With DFT-r2SCAN, we obtain for Co<sub>5</sub>Zn (P-62m) an absorption cross section per particle volume (C<sub>abs</sub>/V) for a small sphere immersed in water, 400 to 700 nm of 13 μm²/μm³ and an absorption cross section per particle volume (C<sub>abs</sub>/V) for a small sphere immersed in water, 700 to 1350 nm of 3.8 μm²/μm³.

With DFT-r2SCAN, we obtain for CaY3Rh4 (P4/mmm) an absorption cross section per particle volume (C<sub>abs</sub>/V) for a small sphere immersed in water, 400 to 700 nm of 26 μm²/μm³ and an absorption cross section per particle volume (C<sub>abs</sub>/V) for a small sphere immersed in water, 700 to 1350 nm of 5.9 μm²/μm³.

Calculations on Y2NiAlSi (Imm2) with DFT-r2SCAN yield an absorption cross section per particle volume (C<sub>abs</sub>/V) for a small sphere immersed in water, 400 to 700 nm of 19 μm²/μm³ and an absorption cross section per particle volume (C<sub>abs</sub>/V) for a small sphere immersed in water, 700 to 1350 nm of 4.9 μm²/μm³.

With DFT-r2SCAN, we obtain for LuAg<sub>4</sub> (I4/m) an absorption cross section per particle volume (C<sub>abs</sub>/V) for a small sphere immersed in water, 400 to 700 nm of 18 μm²/μm³ and an absorption cross section per particle volume (C<sub>abs</sub>/V) for a small sphere immersed in water, 700 to 1350 nm of 4.2 μm²/μm³.

With DFT-r2SCAN, we obtain for MgPd<sub>9</sub>In<sub>2</sub> (P4/mmm) an absorption cross section per particle volume (C<sub>abs</sub>/V) for a small sphere immersed in water, 400 to 700 nm of 17 μm²/μm³ and an absorption cross section per particle volume (C<sub>abs</sub>/V) for a small sphere immersed in water, 700 to 1350 nm of 5.3 μm²/μm³.